Computed values

DFT (PBEsol) predicts that hexagonal V3Ir3Ge2Si [P-62m, #189] has an average volume per atom of 14.2 Å³ per atom.
r2SCAN meta-GGA gives Fe3NiSb4 [P2/m] a shear modulus G of 50.0 GPa, an E of 125 GPa, a Poisson's ratio σ of 0.25, a density of 8.11 g/cm³, an incompressibility K of 82.4 GPa and a universal anisotropy index (5G_V/G_R + K_V/K_R − 6) of 0.48.